First-principles data

With MACE-MPA-0 (machine-learned potential), we obtain for AlRh$_4$Mg$_2$Si (space group P4/mmm) a cell volume V of 111.3 Å³ and a number of formula units Z of 1.
With r2SCAN meta-GGA, we obtain for InCu (space group P4/mmm) a cell volume V (2 atoms) of 34.04 Å³ and a volume per atom of 17.02 Å³.
Calculations on HgPbZn3S3Te2 (space group Cm) with optPBE-vdW yield a cell volume V (Z = 2) of 554.1 Å³.
Calculations on InLiSi$_2$N$_4$ (space group Pc) with HSE06 hybrid DFT yield a cell volume V of 172.6 Å³ and a number of atoms in the cell of 16.
Calculations on LiInO2 (space group R-3m) with r2SCAN meta-GGA yield a cell volume V (hexagonal axes, 12 atoms) of 130.7 Å³.
With r2SCAN meta-GGA, we obtain for MgLiH$_3$ (space group R3c) a cell volume V (hexagonal axes) of 280.8 Å³ and a number of atoms in the cell of 30.
With MACE-MPA-0 (machine-learned potential), we obtain for Sn$_8$AgIn (space group C222) a cell volume V (20 atoms) of 552.2 Å³.
Calculations on Bi$_4$Au$_3$AgO$_8$ (space group R-3m) with MACE-MPA-0 (machine-learned potential) yield a cell volume V (hexagonal axes) of 900.5 Å³ and a number of atoms in the cell of 48.
With HSE06 hybrid DFT, we obtain for MnNi$_4$Ge$_3$ (space group Im-3m) (remark: not the ground state) a cell volume V of 196.9 Å³, a number of formula units Z of 2 and a volume per atom of 12.31 Å³.
Calculations on AlCu$_3$ (space group Pmmn) with EAM (force field) yield a cell volume V of 99.43 Å³ and a number of atoms in the cell of 8.
Calculations on Zn$_4$IrC$_3$ (space group P-3m1) with r2SCAN meta-GGA yield a cell volume V of 213.8 Å³ and a number of atoms in the cell of 16.
With DFT (PBEsol), we obtain for V$_{14}$CsS$_4$ (space group P4/mmm) a cell volume V (Z = 1) of 297.0 Å³.
With HSE06 hybrid DFT, we obtain for Cs$_3$TeF (space group Pm-3m) a cell volume V (5 atoms) of 202.5 Å³.
With HSE06 hybrid DFT, we obtain for AlLa$_3$O$_6$ (space group Cmc2$_1$) a cell volume V of 618.8 Å³ and a number of atoms in the cell of 40.
With r2SCAN meta-GGA, we obtain for HgCuAgGeS$_4$ (space group I-4) a cell volume V of 342.7 Å³, a number of atoms in the cell of 16 and a volume per atom of 21.42 Å³.
With r2SCAN meta-GGA, we obtain for Fe$_2$CdOTe$_3$ (space group Pmc2$_1$) a cell volume V of 434.8 Å³ and a number of atoms in the cell of 14.